| compound | symmetry | theory | result |
|---|---|---|---|
| PtTe2 | Fd-3m | PET-OMAD-S+D3(BJ) (machine-learned potential) | volume of the unit cell (48 atoms) 1205 Å³ |
| Ga3AlNSbAs2 | Pm | PBEsol | volume of the unit cell 163.0 Å³; number of atoms in the cell 8 |
| Pt2Ag3 | I4/mmm | PBEsol | volume of the unit cell 158.4 Å³; number of atoms in the cell 10; volume per atom 15.84 Å³ |
| antiperovskite Ca3PbO | Pm-3m | PBE | volume of the unit cell 115.7 Å³; number of formula units Z 1 |
| Sn2GeTe3 | P-3m1 | optB88-vdW | volume of the unit cell (6 atoms) 194.9 Å³ |
| HgCd2Zn3Te6 | P3m1 | PET-OMat-S (machine-learned potential) | volume of the unit cell 395.8 Å³; number of atoms in the cell 12; volume per atom 32.98 Å³ |
| Hf2Au3 | P4/nmm | PBEsol | volume of the unit cell (10 atoms) 183.2 Å³ |
| NaZn2InS4 | R-3m | r2SCAN+rVV10 | volume of the unit cell (hexagonal axes) 483.1 Å³; number of formula units Z 3; volume per atom 20.13 Å³ |